Simulation summary

| Compound | Space group | System | Functional | Remark | Result |
|---|---|---|---|---|---|
| MgAgCl3 | R-3 | - | r²SCAN | doubtful | hole mass (harmonic mean over directions) 2.428 m_e |
| film of P-3m1 Ba5Nb4O15(0001) on P63mc GaN(11-20) | - | - | r2SCAN+rVV10 with HSE06 band edges | - | valence offset (film less substrate) -1.77 eV; conduction offset (film less substrate) -0.871 eV |
| amorphous Si39Ti31Nb30 oxide | - | - | r2SCAN+rVV10 | a learned potential made the glass | harmonic heat capacity (100 K) 0.233 J/(g K); harmonic heat capacity (150 K) 0.359 J/(g K); harmonic heat capacity (200 K) 0.459 J/(g K); harmonic heat capacity (250 K) 0.539 J/(g K); harmonic heat capacity (300 K) 0.602 J/(g K); harmonic heat capacity (400 K) 0.691 J/(g K) |
| yavapaiite-type BaGe(PO4)2 | - | conduction electrons | r2SCAN with spin–orbit coupling | - | highest power factor over relaxation time (with a coefficient of at least 100 microvolt per K, 300 K) 3.4 ×10¹⁰ W/(m K² s); highest power factor over relaxation time (with a coefficient of at least 100 microvolt per K, 600 K) 19 ×10¹⁰ W/(m K² s) |
| Pnma NiSi(001) on Pm-3m Ni3Si(110) | - | - | r2SCAN+rVV10 | - | work of separation 5.41 J/m²; shortest distance across 2.27 Å; contact potential 0.517 eV |
| K2GaH5 | P4/mmm | on the lattice of K2AlH5 | HSE06 | - | lowest optical phonon at the zone centre (negative if imaginary) 85.81 cm⁻¹ |
| PbZrO3 | Pnma | p-type carriers | r2SCAN with spin–orbit coupling | - | Seebeck coefficient at 300 K (doping 1e+18 per cm³) 591 μV/K; Seebeck coefficient at 300 K (doping 1e+19 per cm³) 394 μV/K; Seebeck coefficient at 300 K (doping 1e+20 per cm³) 207 μV/K; Seebeck coefficient at 300 K (doping 1e+21 per cm³) 70 μV/K |
| Sc3Bi2 | P4/m | - | r2SCAN+rVV10 | - | net spin moment (with spin-orbit coupling) 1.61 μB per formula unit |
| BaSnSi2O6 | Cmcm | - | r²SCAN | - | field gradient Vzz (Ba) -9.16 ×10²¹ V/m²; field gradient's asymmetry (Ba) 0.08; quadrupole coupling size (Ba) 52.3 MHz; highest NQR line (Ba) 26.2 MHz; field gradient Vzz (Sn) -14.3 ×10²¹ V/m²; field gradient's asymmetry (Sn) 0.05 |
| YTh3O8 | C2/m | - | r²SCAN | - | net moment 0.08 μB/atom |
| SrMg4Pt2 | P42/mnm | - | r²SCAN | - | reflectance (450 nm) 57 %; reflectance (550 nm) 67 %; reflectance (633 nm) 68 %; reflectance (650 nm) 69 % |
| Th2Zn2In | Cmmm | - | r²SCAN | - | unscreened plasma energy of free electrons 2.92 eV; least unscreened plasma energy over polarisations 2.68 eV; lowest plasmon 13.57 eV; plasmonic quality −ε1/ε2 at 633 nm 0.33; sunlight absorbed by an opaque piece 35 %; daylight through a 10 nm film 15 % |
| Ca6IrTe2 | P-62m | - | r2SCAN+rVV10 | - | colour CIELAB (L*) 68; colour CIELAB (a*) -6; colour CIELAB (b*) 13; colour CIELAB (C*) 15 |
| BeBr2 | Ibam | at 300 K | r2SCAN+rVV10 | - | lattice thermal conductivity within one 100 nm grain (a) 0.57 W/(m K); lattice thermal conductivity within one 100 nm grain (b) 0.49 W/(m K); lattice thermal conductivity within one 100 nm grain (c) 5.7 W/(m K) |
| La2Au3 | R-3m | - | r²SCAN | - | states at the Fermi level per eV per atom of its element (La 5d) 1.29; states at the Fermi level per eV per atom of its element (La 4f) 0.16; states at the Fermi level per eV per atom of its element (Au 5d) 0.061 |
| Zr13.7Hf10.9La10.5O64.9 glass | - | - | r2SCAN+rVV10 | a learned potential made the glass | density 7.013 g/cm³; Young's modulus 132.028 GPa; mean coordination of the cations 6.718; mean bond length 2.251 Å; formation energy -3.741 eV/atom |